Compound; Space group; Case; Theory; Result
Cu3Pt2; C2/m; -; DFT-r2SCAN; "elastic tensor component C11 275 GPa; elastic tensor component C12 187 GPa; elastic tensor component C13 144 GPa; elastic tensor component C22 247 GPa; elastic tensor component C23 178 GPa; elastic tensor component C33 289 GPa"
LiCl2; P-1; Mg substituting for Li, 1 in 8; evGW@r2SCAN; calculated energy of the lowest unoccupied state relative to the highest occupied state 4.550 eV
Si3Ge2Sn; P3m1; -; DFT-r2SCAN; formation enthalpy 0.10 eV atom⁻¹
PaLaS3; Pnma; -; DFT-r2SCAN; Pa-site μ_spin magnitude (incl. SOC) 0.98 μ_B